Computed values

When TaW4Ir5 (space group P4/mmm) is calculated with PET-OMat-S (machine-learned potential), the unit-cell volume is 153.6 Å³, the number of formula units Z is 1 and the volume per atom is 15.36 Å³.
When ScAlN2 (space group I41/amd) is calculated with HSE06, the cell volume is 159.0 Å³, the number of formula units Z is 4 and the volume per atom is 9.936 Å³.